crystal & space group & method & remark & total spin moment per formula unit [μB] \\
\hline
Co3Ni4Cu & R-3m, no. 166 & r2SCAN meta-GGA & the magnetic order is undecided & 8.13 \\
Sc3CoNi2 & P4/mmm & DFT (PBEsol) & - & 0.26 \\
Co2FeSi & P4/mmm, no. 123 & PBEsol+SOC & - & 4.13 \\
Zr2CrN & R-3m & DFT (PBEsol) & another spin order may be lower & 1.67 \\